According to DFT (r2SCAN), Ba2SrI6 (P-62m) has a volumetric mass density of 5.060 g cm⁻³, a ⟨d_NN⟩ of 3.544 Å, an a-axis length of 9.199 Å, a lattice constant c of 5.033 Å and an average first-shell bond length around the I site of 3.902 Å.
According to DFT (r2SCAN), MnTi3S6 (R-3) has an absolute value of eQV_zz/h at the sulfur nucleus of 3.94 MHz and a highest nuclear quadrupole resonance frequency of sulfur of 2.00 MHz.